Simulation summary

According to PBE, KMgSb (P4/nmm) has a volume of the conventional unit cell of 195.3 Å³ and a number of atoms in the cell of 6.